Compound, Space group, Functional, Lowest optical-branch frequency at the BZ center (negative for an imaginary mode) [cm-1]
BaIn2, P6/mmm, PET-OMat-S (machine-learned potential), -31.42